First-principles data

Y₃CoSi₂ (space group #62) was studied in r²SCAN, where its resistivity times mean free path along worst axis equals 112 ×10⁻¹⁶ Ω m² and its spin polarisation of current equals 44 %.

La₂Pd₉In (space group #65) was studied in r²SCAN, where its resistivity times mean free path along worst axis equals 25.3 ×10⁻¹⁶ Ω m².

MoPt₆Au (space group #123) was studied in r²SCAN, where its resistivity times mean free path along worst axis equals 30.9 ×10⁻¹⁶ Ω m².

ZrRh₄Zn₃ (space group #166) was studied in r²SCAN, where its resistivity times mean free path along worst axis equals 14.3 ×10⁻¹⁶ Ω m².

Within r²SCAN, Au4Sn (space group C2/m) is found to have a resistivity times mean free path along worst axis of 14.4 ×10⁻¹⁶ Ω m².

Ca₃Pd₈Bi (space group #160) was studied in r²SCAN, where its resistivity times mean free path along worst axis equals 26.3 ×10⁻¹⁶ Ω m².

Within r²SCAN, LaAg4Ga2 (space group Cmmm) is found to have a resistivity times mean free path along worst axis of 14.4 ×10⁻¹⁶ Ω m².